First-principles data

formula & symmetry & functional & result \\
\hline
GaBi & P4/nmm & PBEsol & volume of the unit cell 102.9 Å³; number of atoms in the cell 4 \\
Sc10Sb3Te3 & P21/m & r2SCAN+rVV10 & volume of the unit cell (Z = 2) 733.4 Å³ \\
CsZnCdBO3Cl2 & R3 & SevenNet-l3i5 (machine-learned potential) & volume of the unit cell (hexagonal axes, Z = 3) 708.3 Å³; volume per atom 26.23 Å³ \\
HfTaVSi6 & P2 & PBEsol & volume of the unit cell (9 atoms) 128.6 Å³ \\
Sn2Pb2SeTe3 & Cmmm & PET-OMAD-S (machine-learned potential) & volume of the unit cell 498.0 Å³; number of formula units Z 2 \\
LaRuBN & P4/nmm & r2SCAN+rVV10 & volume of the unit cell (8 atoms) 111.1 Å³ \\
Rb3NaV2O7 & C2221 & PBE+U & volume of the unit cell 1024 Å³; number of formula units Z 4 \\
Na3PtGa3O8 & R-3m & r2SCAN & volume of the unit cell (hexagonal axes, Z = 3) 499.9 Å³ \\